Simulation summary

When rock-salt ZrN (Fm-3m) is calculated with r²SCANh, the unit cell volume (Z = 4) is 95.84 Å³.

We ran MACE-MPA-0 (machine-learned potential) on TiHfPb₂O₆ (I4mm) and found that its unit cell volume is 275.0 Å³ and its number of formula units Z is 2.

We ran r²SCAN on Mo₂Zr₄C₃P₃ (C2/c) and found that its unit cell volume is 697.0 Å³ and its number of formula units Z is 4.

When Ge5Si (Imm2) is calculated with LDA, the unit cell volume (12 atoms) is 256.9 Å³.

When LN-type zinc metatitanate is calculated with PBEsol, the unit cell volume (hexagonal axes) is 305.8 Å³ and the number of atoms in the cell is 30.

We ran r²SCAN on In₃AlBa₂Se₄Te₄ (Pm) and found that its unit cell volume is 492.4 Å³ and its number of atoms in the cell is 14.

We ran r²SCAN on BiLa₄O₄Br (C2/c) and found that its unit cell volume is 898.0 Å³, its number of atoms in the cell is 40 and its volume per atom is 22.45 Å³.

We ran PET-OMat-S (machine-learned potential) on Rh3ZnGa2 (P4/mmm) and found that its unit cell volume is 83.34 Å³, its number of formula units Z is 1 and its volume per atom is 13.89 Å³.

We ran HISS on CuIrMg₄ (I422) and found that its unit cell volume (12 atoms) is 217.6 Å³ and its volume per atom is 18.13 Å³.

When CuAuPt₄ (P4/mmm) is calculated with r²SCAN, the unit cell volume (6 atoms) is 90.22 Å³.

We ran HSEsol+SOC on CdZn₃STe₃ (Cm) and found that its unit cell volume is 430.1 Å³ and its number of formula units Z is 2.

We ran vdW-DF-cx on LiVOsPb (F-43m) and found that its unit cell volume (16 atoms) is 249.0 Å³.